With SevenNet-l3i5 (machine-learned potential), we obtain for chalcopyrite cadmium germanium phosphide [I-42d] a cell volume of 370.8 Å³ and a number of formula units Z of 4.
Calculations on Zn2RhSr3 [Pnma] with r2SCAN yield a cell volume (24 atoms) of 723.4 Å³.
Calculations on Pb3HgSe4 [P1] with GFN1-xTB (tight binding) (remark: doubtful) yield a cell volume (16 atoms) of 405.9 Å³ and a volume per atom of 25.37 Å³.
Calculations on Nb2TaZrN4 [Pmm2] with MACE-MPA-0 (machine-learned potential) yield a cell volume of 89.26 Å³ and a number of formula units Z of 1.